First-principles data

With r²SCAN, we obtain for Si33W67 amorphous alloy (remark: a learned potential made the glass) a density of 14.6 g/cm³.
With r²SCAN, we obtain for Y3CrC3 [#63] a density of 5.18 g/cm³, an energy above competing phases of -13 meV/atom, a cohesive energy of 5.95 eV/atom and a states at Fermi level of 0.32 per eV per atom.